Calculated properties

[r²SCAN+U] monoclinic VGa2CaO6 (space group C2/c, monoclinic): max. atomic-sphere spin moment ms = 0.74 μB
[r2SCAN meta-GGA] orthorhombic NpBi2O6 (space group Pnnm, orthorhombic): spontaneous magnetization = 0.076 T